Simulation summary

crystal; space group; case; functional; remark; result
Zr2N2Se; P6_3/mmc, hexagonal; H_i defect, at the defect's most favorable μ limit; r2SCAN with HSE06 band edges; further charges may be stable; "E_f(q = +1, E_F = E_VBM) 0.48 eV; E_f(q = -1, E_F = E_VBM) 2.62 eV"
CaPd3P; P4/nmm; -; r2SCAN; -; average interband ε₂ between 800 and 2500 nm 26
ZnLiKTe2; P3m1, trigonal; -; r2SCAN; doubtful; ε_s 9.6
Hg3BeTe4; P-43m, cubic; -; PBEsol; without LO-TO splitting; ω_max(Γ) 403 cm⁻¹
La3NiPd2Sn3; P-62m; -; PBEsol + SOC; -; "plasma frequency along the a axis 1.5 eV; Drude plasma energy ħω_p in the c direction 2.6 eV"
CrMo2W; P4mm, tetragonal; -; r2SCAN; -; average interband ε₂ between 800 and 2500 nm 51
CsIr(PO4)2; C2/m; -; r2SCAN shifted to the HSE06 gap; -; "calculated absorption threshold measured from the band-gap energy 0.02 eV; optical absorption edge at 10 μm⁻¹ (direct transitions only) 1.57 eV; limiting efficiency of a 0.5-micrometre-thick solar cell based on the direct absorption spectrum 31.0 %"
Rb2TlNiF6; R-3; -; r2SCAN+U; -; "Ni-site V_zz 0.43 ×10²¹ V/m²; asymmetry parameter of the electric field gradient at Ni 0.00; magnitude of the Ni quadrupole coupling constant 1.67 MHz; highest-frequency Ni NQR line 0.837 MHz"
AuNa3Te2; R-3c, rhombohedral; -; r2SCAN+rVV10; -; "energy above hull (E_hull) 0.0 meV atom⁻¹; cohesive energy of the solid 2.89 eV per atom; ρ 4.74 g/cm³; formation energy with SOC -0.839 eV per atom"
PNO2F6; C2/m, monoclinic; pressurized to 2 GPa; HISS; -; calculated bandgap energy 7.08 eV
CsCmTe4; P4/nbm, tetragonal; -; r2SCAN+rVV10; -; "electron effective mass m_n* (density of states) 1.5 m0; electron effective density of states (Nc) at 300 K 4.7e+19 cm^-3; separation between the lowest conduction band and the next one of the same spin 0.00 eV; m_h* 0.55 m0; valence band DOS mass 1.3 m0; hole effective density of states (Nv) at 300 K 3.5e+19 cm^-3"
Mg(0001)/single-layer WSSe (S side down) junction; -; -; r2SCAN+rVV10 with HSE06 band edges; this method failed a lab check: a barrier's change between two contacts, against spectra; "φ_Bn 0.339 eV; φ_Bp 1.591 eV"